DFT results

In the lab, K (Im-3m) at ambient pressure shows a linear thermal expansion coefficient of 84 10⁻⁶/K (mean, mostly over 0-100 C) and a heat capacity of 29.58 J/(mol K) (298.15 K). In the lab, K (bcc, Im-3m) at ambient pressure shows a Grüneisen parameter of 1.34 and a standard entropy of 64.68 J/(mol K) (298 K). With PBEsol, we obtain for body-centered cubic K (under 2 GPa pressure) an average linear CTE at room temperature of 22.61 ×10⁻⁶ K⁻¹, a macroscopic Grüneisen parameter at room temperature of 0.873, a Cp (300 K) of 25.60 J/(mol K) and a S_298.15 of 54.55 J/(mol K).
Measurements on CaSe (Fm-3m) at ambient pressure find a heat capacity of 11.5 cal/(mol K) (298.15 K) and a standard entropy of 67 J/(mol K) (single crystal, 298 K). Calculations on rock-salt CaSe (Fm-3m, #225) (under 1 GPa pressure) with PBEsol yield an average linear CTE at room temperature of 13.51 ×10⁻⁶ K⁻¹, a macroscopic Grüneisen parameter at room temperature of 1.438, a Cp (300 K) of 48.24 J/(mol K) and a S_298.15 of 68.52 J/(mol K).